Computed values

Within GGA-PBE, ordered Mg$_{0.5}$Cd$_{0.25}$Zn$_{0.25}$S (I$\bar{4}$2m) is found to have a unit cell volume (16 atoms) of 367.7 Å³ and a volume per atom of 22.98 Å³.
Within r2SCAN meta-GGA, MgBe2H6 (P-1) is found to have a volume of the unit cell (18 atoms) of 161.3 Å³ and a volume per atom of 8.960 Å³.